Calculated properties

compound & space group & case & theory & strain energy per atom [meV/atom] & applied uniaxial stress (σ > 0 for tension) [GPa] \\
\hline
Mg$_{3}$N$_{2}$ & R-3c, no. 167 & [0001] axis strained uniaxially by +1% & DFT-PBEsol & 0.619 & 1.732 \\